Computed values

Boltzmann equation in PET-OMAD, on a structure that the potential relaxed and DFT didn't run on rhombohedral Cd6InSb4I3 in R3, #146, temperature: 300 finished: off-diagonal fraction κOD/κL at 300 K (phonon Boltzmann transport, MLFF) = 16.54 %, MLIP-BTE ratio of four-phonon to total scattering for heat-conducting modes at T = 300 K = 27.9 %, Λ at κ_cum/κL = 0.5 (MLP-based phonon BTE, 300 K) = 46.9 nm, 300 K lattice thermal conductivity (LTC) along a from the Peierls–Boltzmann equation using a machine-learned potential = 0.77 W m-1 K-1, phononic thermal conductivity κph parallel to the crystallographic b axis at 300 K from the BTE with a machine learning potential (MLP) = 0.77 W m-1 K-1, phonon thermal conductivity along the c axis at 300 K from the BTE with an ML potential = 0.73 W m-1 K-1